Ca6Sc4Mg19 (F-43m, #216) by r2SCAN -> rigidity modulus 17 GPa, modulus of elasticity 44 GPa
La2FeCrO6 (P2_1/c, #14) by r2SCAN+U -> rigidity modulus 89.5 GPa, modulus of elasticity 230 GPa, Poisson ratio 0.29, theoretical density 6.65 g/cc, bulk modulus (K) 179 GPa, AU 0.06
HfGe2N4 (P-3m1, #164) by r2SCAN -> rigidity modulus 81 GPa, modulus of elasticity 190 GPa
ordered W0.25Mo0.75Se2 (P-6m2, #187) by r2SCAN+rVV10 -> rigidity modulus 36 GPa, modulus of elasticity 86 GPa
C4H10N3O5P (P-1, #2) by r2SCAN+rVV10 -> rigidity modulus 6.4 GPa, modulus of elasticity 17.2 GPa, Poisson ratio 0.35, theoretical density 1.67 g/cc, bulk modulus (K) 17.4 GPa, AU 2.4
Nb6Al7 (R-3m, #166) by r2SCAN -> rigidity modulus 97.6 GPa, modulus of elasticity 243 GPa, Poisson ratio 0.24, theoretical density 5.86 g/cc, bulk modulus (K) 157 GPa, AU 0.03
Ba2CaGa2P4 (C2/m, #12) by r2SCAN+rVV10 -> rigidity modulus 30.6 GPa, modulus of elasticity 76.6 GPa, Poisson ratio 0.25, theoretical density 4.31 g/cc, bulk modulus (K) 50.9 GPa, AU 0.29
oP10-CrB4 by r2SCAN -> rigidity modulus 280 GPa, modulus of elasticity 632 GPa
Sr2PdAs2 (C2/m, #12) by r2SCAN+rVV10 -> rigidity modulus 30.3 GPa, modulus of elasticity 77.5 GPa, Poisson ratio 0.28, theoretical density 5.63 g/cc, bulk modulus (K) 57.7 GPa, AU 0.36
SrAgGa2Al (I-4m2) by r2SCAN -> rigidity modulus 38.7 GPa, modulus of elasticity 96.5 GPa, Poisson ratio 0.25, theoretical density 5.68 g/cc, bulk modulus (K) 63.4 GPa, AU 0.20
NiTiF8 (C2/c, #15) by r2SCAN+rVV10 -> rigidity modulus 20 GPa, modulus of elasticity 50 GPa
Nd4Cu5O11 (C2/m, #12) by r2SCAN+U -> rigidity modulus 50 GPa, modulus of elasticity 134 GPa
BaAu2F8 (I-4, #82) by r2SCAN -> rigidity modulus 8.1 GPa, modulus of elasticity 21.8 GPa, Poisson ratio 0.35, theoretical density 6.31 g/cc, bulk modulus (K) 22.7 GPa, AU 0.96
Sr3ZnIn3 (C2/m, #12) by r2SCAN -> rigidity modulus 16.4 GPa, modulus of elasticity 42.2 GPa, Poisson ratio 0.29, theoretical density 4.98 g/cc, bulk modulus (K) 33.3 GPa, AU 1.0
thortveitite-type Mg2As2O7 by r2SCAN -> rigidity modulus 56 GPa, modulus of elasticity 146 GPa
Sc4Ni3Rh (Pmmm, #47) by r2SCAN -> rigidity modulus 50.9 GPa, modulus of elasticity 134 GPa, Poisson ratio 0.32, theoretical density 6.00 g/cc, bulk modulus (K) 124 GPa, AU 0.04
YBiO4 (P2_1/c, #14) by r2SCAN -> rigidity modulus 57.0 GPa, modulus of elasticity 149 GPa, Poisson ratio 0.30, theoretical density 7.46 g/cc, bulk modulus (K) 121 GPa, AU 1.3
Ag2FeGeSe4 (Pmn2_1, #31) by r2SCAN -> rigidity modulus 15.6 GPa, modulus of elasticity 42.6 GPa, Poisson ratio 0.37, theoretical density 5.53 g/cc, bulk modulus (K) 52.7 GPa, AU 0.48
CaMg2F6 (C2/m, #12) by r2SCAN -> rigidity modulus 34.7 GPa, modulus of elasticity 89.7 GPa, Poisson ratio 0.29, theoretical density 2.87 g/cc, bulk modulus (K) 71.4 GPa, AU 1.3
LaPt4Ag (F-43m, #216) by r2SCAN -> rigidity modulus 66.1 GPa, modulus of elasticity 175 GPa, Poisson ratio 0.33, theoretical density 15.3 g/cc, bulk modulus (K) 170 GPa, AU 0.16
MgTiPt (P-3m1, #164) by r2SCAN -> rigidity modulus 49.7 GPa, modulus of elasticity 131 GPa, Poisson ratio 0.32, theoretical density 8.87 g/cc, bulk modulus (K) 118 GPa, AU 0.59
LaGa2 (I41/amd) by r2SCAN -> rigidity modulus 52.7 GPa, modulus of elasticity 128 GPa, Poisson ratio 0.21, theoretical density 6.48 g/cc, bulk modulus (K) 73.2 GPa, AU 0.31
Rb6Sn2S7 (P2_12_12_1, #19) by r2SCAN+rVV10 -> rigidity modulus 9.0 GPa, modulus of elasticity 23.4 GPa, Poisson ratio 0.30, theoretical density 3.30 g/cc, bulk modulus (K) 19.6 GPa, AU 0.42; vs lab value: Rb6Sn2S7 (orthorhombic): density = 3.18 g/cm³ (single crystal, X-ray density)
ordered Zr0.5Ti0.5Ni (P2_1/m, #11) by r2SCAN -> rigidity modulus 36.2 GPa, modulus of elasticity 101 GPa, Poisson ratio 0.39, theoretical density 7.08 g/cc, bulk modulus (K) 153 GPa, AU 6.6